First-principles data

At the r2SCAN meta-GGA level, HgSn2Ge4SiAs2 in I-4m2 shows a cell volume (Z = 2) of 518.6 Å³.
At the GGA-PBEsol level, intermetallic InSc2Ni in P4/mmm shows a cell volume of 73.96 Å³ and a number of formula units Z of 1.
At the WC level, Ge3Si3N8 in P-6 shows a volume of the unit cell of 161.0 Å³ and a number of formula units Z of 1.
According to GGA-PBEsol, lithium thallium iodide (Li3TlI4) in Cmmm has a cell volume V of 480.6 Å³ and a number of formula units Z of 2.
At the GGA-PBEsol level, AlBN2 in Pmc21 shows a cell volume of 64.32 Å³ and a number of atoms in the cell of 8.
At the r2SCAN meta-GGA level, indium aluminum oxide (InAlO3) in R3c shows a unit-cell volume (hexagonal axes) of 305.1 Å³, a number of formula units Z of 6 and a volume per atom of 10.17 Å³.
According to GGA-PBEsol, B2 YMg in Pm-3m has a unit cell volume (Z = 1) of 52.92 Å³.
At the PET-OMat-S (machine-learned potential) level, intermetallic Nb4Ga3 in I4/mmm shows a cell volume of 244.4 Å³ and a number of formula units Z of 2.